DFT results

Compound & Symmetry & Theory & Result \\
\hline
ScFeSi & I4/mmm, no. 139 & r²SCAN + SOC & m$_{L}$(Sc) with spins along the c direction -0.002 μ_B \\
LaTa$_{2}$Fe$_{9}$ & R-3m, no. 166 & r²SCAN + SOC & m$_{L}$(Ta) with spins along the c direction -0.046 μ_B; local orbital moment on Ta for spin quantisation along the a axis -0.046 μ_B \\
FeNi & P6$_{3}$/mmc, no. 194 & r²SCAN + SOC & m$_{L}$(Ni) with spins along the c direction 0.052 μ_B; local orbital moment on Ni for spin quantisation along the a axis 0.050 μ_B \\
HfTiMnCo & P4mm & r²SCAN + SOC & local orbital moment on Mn for spin quantisation along the a axis 0.000 μ_B; local orbital moment on Co for spin quantisation along the a axis 0.042 μ_B \\
V$_{2}$Te$_{3}$ & R-3c, no. 167 & r²SCAN + SOC & m$_{L}$(V) with spins along the c direction -0.035 μ_B; local orbital moment on V for spin quantisation along the a axis -0.035 μ_B \\
NiRh$_{3}$Zn$_{2}$ & Cmmm, no. 65 & r²SCAN + SOC & Ni orbital magnetic moment (spin quantization axis along b) 0.081 μ_B; m$_{L}$(Ni) with spins along the c direction 0.072 μ_B \\
Cu$_{4}$NiS$_{4}$ & I-42m, no. 121 & r²SCAN + SOC & m$_{L}$(Ni) with spins along the c direction 0.085 μ_B; local orbital moment on Ni for spin quantisation along the a axis 0.088 μ_B \\
Heusler Co$_{2}$MnSb & Fm-3m, no. 225 & r²SCAN + SOC & local orbital moment on Co for spin quantisation along the a axis 0.038 μ_B; local orbital moment on Mn for spin quantisation along the a axis 0.015 μ_B \\
HfZrMnCo & F-43m, no. 216 & r²SCAN + SOC & m$_{L}$(Co) with spins along the c direction 0.050 μ_B; local orbital moment on Mn for spin quantisation along the a axis -0.006 μ_B; local orbital moment on Co for spin quantisation along the a axis 0.047 μ_B \\
Zr3Co8Ni & R3m & r²SCAN + SOC & m$_{L}$(Ni) with spins along the c direction 0.026 μ_B; local orbital moment on Ni for spin quantisation along the a axis 0.031 μ_B \\
V$_{2}$CoPt & P4/mmm, no. 123 & r²SCAN + SOC & m$_{L}$(V) with spins along the c direction -0.005 μ_B; m$_{L}$(Co) with spins along the c direction 0.053 μ_B; m$_{L}$(Pt) with spins along the c direction 0.004 μ_B; orbital magnetic moment of vanadium with spins along [110] -0.001 μ_B; orbital magnetic moment of cobalt with spins along [110] 0.040 μ_B; orbital magnetic moment of platinum with spins along [110] 0.011 μ_B \\
CsRb$_{2}$PtO$_{4}$ & Immm, no. 71 & r²SCAN + SOC & m$_{L}$(Pt) with spins along the c direction 0.157 μ_B; m$_{L}$(O) with spins along the c direction 0.002 μ_B \\
V$_{2}$MoCo$_{9}$ & P4/mmm, no. 123 & r²SCAN + SOC & m$_{L}$(V) with spins along the c direction -0.013 μ_B; local orbital moment on V for spin quantisation along the a axis -0.013 μ_B \\
Mn2FeIr9 & P4/mmm & r²SCAN + SOC & m$_{L}$(Mn) with spins along the c direction 0.067 μ_B; orbital magnetic moment of manganese with spins along [110] 0.069 μ_B \\
Pt$_{2}$FeAl & I4/mmm, no. 139 & r²SCAN + SOC & local orbital moment on Pt for spin quantisation along the a axis 0.029 μ_B \\
NaLaEuF6 & P3 & r²SCAN + SOC & m$_{L}$(La) with spins along the c direction -0.003 μ_B; local orbital moment on La for spin quantisation along the a axis -0.006 μ_B \\